Simulation summary

Crystal & Space group & Case & Method & Result \\
\hline
CuCr(PO$_4$)$_2$ & P2$_1$/m, No. 11 & for T = 600 K & r²SCAN+U & phonon frequency below which 50% of the heat is carried 70 cm⁻¹; phonon frequency below which 90% of the heat is carried 177 cm⁻¹ \\
K$_2$PaSe$_3$ & C2/m, No. 12 & for T = 600 K & r²SCAN+rVV10 & phonon frequency below which 50% of the heat is carried 37 cm⁻¹; phonon frequency below which 90% of the heat is carried 87 cm⁻¹ \\
Ca$_3$In$_2$P$_4$ & Pnnm, No. 58 & for T = 600 K & DFT (r2SCAN) & phonon frequency below which 50% of the heat is carried 44 cm⁻¹; phonon frequency below which 90% of the heat is carried 202 cm⁻¹ \\
Nd$_2$Cu$_2$O$_5$ & Pbam, No. 55 & for T = 300 K & DFT (r2SCAN) & phonon frequency below which 50% of the heat is carried 63 cm⁻¹; phonon frequency below which 90% of the heat is carried 290 cm⁻¹ \\
Hg$_2$CdZnS$_4$ & I$\bar{4}$2m, No. 121 & for T = 300 K & DFT (r2SCAN) & phonon frequency below which 50% of the heat is carried 40 cm⁻¹; phonon frequency below which 90% of the heat is carried 94 cm⁻¹ \\
MgTiSiO$_5$ & Cc, No. 9 & for T = 300 K & DFT (r2SCAN) & phonon frequency below which 50% of the heat is carried 80 cm⁻¹; phonon frequency below which 90% of the heat is carried 295 cm⁻¹ \\
GaS & R$\bar{3}$m, No. 166 & for T = 300 K & r²SCAN+rVV10 & phonon frequency below which 50% of the heat is carried 69 cm⁻¹; phonon frequency below which 90% of the heat is carried 138 cm⁻¹ \\
La$_3$CuGeSe$_7$ & P6$_3$, No. 173 & for T = 300 K & r²SCAN+rVV10 & phonon frequency below which 50% of the heat is carried 33 cm⁻¹; phonon frequency below which 90% of the heat is carried 77 cm⁻¹ \\
LaUO$_2$Cl$_2$ & P4mm, No. 99 & for T = 600 K & r²SCAN+U & phonon frequency below which 50% of the heat is carried 67 cm⁻¹; phonon frequency below which 90% of the heat is carried 363 cm⁻¹ \\
NaSr3RuO6 & R-3c & at 300 K & DFT (r2SCAN) & phonon frequency below which 50% of the heat is carried 64 cm⁻¹; phonon frequency below which 90% of the heat is carried 168 cm⁻¹ \\
MgSiTeO6 & P-31c & at 600 K & DFT (r2SCAN) & phonon frequency below which 50% of the heat is carried 98 cm⁻¹; phonon frequency below which 90% of the heat is carried 239 cm⁻¹ \\
CoMnWO$_6$ & P$\bar{3}$1c, No. 163 & for T = 300 K & r²SCAN+U & phonon frequency below which 50% of the heat is carried 59 cm⁻¹; phonon frequency below which 90% of the heat is carried 186 cm⁻¹ \\
Ca2Nb2O7 & C2/m & at 600 K & DFT (r2SCAN) & phonon frequency below which 50% of the heat is carried 55 cm⁻¹; phonon frequency below which 90% of the heat is carried 295 cm⁻¹ \\
BaBPO$_5$ & P3$_1$21, No. 152 & for T = 600 K & DFT (r2SCAN) & phonon frequency below which 50% of the heat is carried 77 cm⁻¹; phonon frequency below which 90% of the heat is carried 702 cm⁻¹ \\
Mn$_5$CrO$_{12}$ & C2/m, No. 12 & for T = 300 K & r²SCAN+U+rVV10 & phonon frequency below which 50% of the heat is carried 146 cm⁻¹; phonon frequency below which 90% of the heat is carried 316 cm⁻¹ \\
CsCa(CO$_3$)F & P$\bar{6}$2m, No. 189 & for T = 300 K & DFT (r2SCAN) & phonon frequency below which 90% of the heat is carried 267 cm⁻¹ \\
SrIn$_2$S$_4$ & Cccm, No. 66 & for T = 600 K & r²SCAN+rVV10 & phonon frequency below which 50% of the heat is carried 35 cm⁻¹; phonon frequency below which 90% of the heat is carried 123 cm⁻¹ \\
Ni(VO)2(PO4)2 & P21/c & at 300 K & r²SCAN+U & phonon frequency below which 50% of the heat is carried 70 cm⁻¹; phonon frequency below which 90% of the heat is carried 214 cm⁻¹ \\
RbYS$_4$ & P4/nbm, No. 125 & for T = 600 K & DFT (r2SCAN) & phonon frequency below which 50% of the heat is carried 57 cm⁻¹; phonon frequency below which 90% of the heat is carried 158 cm⁻¹ \\
YOCl & R$\bar{3}$m, No. 166 & for T = 300 K & r²SCAN+rVV10 & phonon frequency below which 50% of the heat is carried 76 cm⁻¹; phonon frequency below which 90% of the heat is carried 154 cm⁻¹ \\
K$_2$PbP$_4$O$_{12}$ & I$\bar{4}$, No. 82 & for T = 300 K & DFT (r2SCAN) & phonon frequency below which 50% of the heat is carried 38 cm⁻¹; phonon frequency below which 90% of the heat is carried 490 cm⁻¹ \\
ordered AlSb$_{0.5}$As$_{0.5}$ & P$\bar{4}$m2, No. 115 & for T = 300 K & r²SCAN+rVV10 & phonon frequency below which 50% of the heat is carried 60 cm⁻¹; phonon frequency below which 90% of the heat is carried 112 cm⁻¹ \\
Ni$_2$SiO$_4$ & Pnma, No. 62 & for T = 600 K & r²SCAN+U & phonon frequency below which 50% of the heat is carried 80 cm⁻¹; phonon frequency below which 90% of the heat is carried 182 cm⁻¹ \\
Sr$_5$Si$_2$N$_6$ & C2/c, No. 15 & for T = 300 K & DFT (r2SCAN) & phonon frequency below which 50% of the heat is carried 67 cm⁻¹; phonon frequency below which 90% of the heat is carried 295 cm⁻¹ \\